Calculated properties

Compound & Space group & Method & Layer net moment [μB per formula unit] & Layer thickness between outermost nuclei [Å] & Layer spacing in the crystal [Å] & Shortest contact between layers [Å] \\
\hline
monoclinic Cr2Se6U & C2/m & r2SCAN+rVV10 & 6 & 3.25 & 6.00 & 3.68 \\